Ta (Fm-3m)
functional: LDA
volume of the conventional unit cell (4 atoms): 70.97 Å³

HfTiRuZn (I4/mmm)
functional: HSE
volume of the conventional unit cell: 259.2 Å³
number of atoms in the cell: 16

Ir1 O8 Ti1 W2 (Cmm2)
functional: AM05
volume of the conventional unit cell (Z = 2): 261.3 Å³

SnSb2Te4 (I-4m2)
functional: PET-OMAD-S (machine-learned potential)
volume of the conventional unit cell: 451.3 Å³
number of formula units Z: 2
volume per atom: 32.23 Å³

ordered Sc0.25In0.75N (P3m1)
functional: r²SCAN
volume of the conventional unit cell: 122.7 Å³
number of atoms in the cell: 8

Ca3Zn2O5 (P21/m)
functional: r²SCAN
volume of the conventional unit cell (20 atoms): 265.2 Å³

Gd4 Mo4 O11 (Pbam)
functional: r2SCAN+U
volume of the conventional unit cell (76 atoms): 1031 Å³

Br6 Cd1 Cs1 Y1 (P312)
functional: r²SCAN
volume of the conventional unit cell: 369.8 Å³
number of formula units Z: 1
volume per atom: 41.09 Å³

Co1 Ni3 S2 Se2 (Cmm2)
functional: SevenNet-l3i5 (machine-learned potential)
volume of the conventional unit cell (16 atoms): 284.7 Å³

Cu1 Li1 Sc2 Te4 (I-42m)
functional: optB88-vdW
volume of the conventional unit cell: 514.1 Å³
number of atoms in the cell: 16

O4 Ti1 W1 (Imm2)
functional: r²SCAN
volume of the conventional unit cell: 192.7 Å³
number of formula units Z: 2

C1 Ti1 W1 (P3m1)
functional: GGA-PBE
volume of the conventional unit cell (Z = 1): 37.92 Å³

C5 Ta1 Ti4 (R-3m)
functional: PET-MAD-S 1.6 (machine-learned potential)
volume of the conventional unit cell (hexagonal axes): 312.4 Å³
number of atoms in the cell: 30

Cu3 In4 Ni5 (P3m1)
functional: r2SCAN-L
volume of the conventional unit cell (Z = 1): 170.1 Å³

Li3 P2 Ra1 (C2/m)
functional: r²SCAN
volume of the conventional unit cell (Z = 4): 492.5 Å³
volume per atom: 20.52 Å³

Ge1 Si1 Ta1 (I4mm)
functional: HSE
volume of the conventional unit cell: 91.52 Å³
number of atoms in the cell: 6

F7 Mn1 Na2 Ni1 (Imma)
functional: PBE+U
volume of the conventional unit cell (44 atoms): 575.5 Å³
volume per atom: 13.08 Å³

As2 Li1 Sb1 (I-42d)
functional: r²SCAN
volume of the conventional unit cell: 422.5 Å³
number of atoms in the cell: 16

NaCl-type ZnSe
functional: HSE06+D3
volume of the conventional unit cell (8 atoms): 144.3 Å³

Y3AsTe2 (P-3m1)
functional: r2SCAN+SOC
volume of the conventional unit cell (6 atoms): 166.5 Å³

Al1 In3 P4 (Pmm2)
functional: GGA-PBEsol
volume of the conventional unit cell: 192.1 Å³
number of formula units Z: 1

thortveitite-type Ca2As2O7
functional: HSE
volume of the conventional unit cell: 318.8 Å³
number of atoms in the cell: 22

Cl1 Cs1 O3 (Pnma)
functional: GGA-PBEsol
volume of the conventional unit cell (20 atoms): 441.3 Å³

ordered NiZr0.625Ti0.375 (I4/mmm)
functional: r²SCAN
volume of the conventional unit cell (32 atoms): 486.1 Å³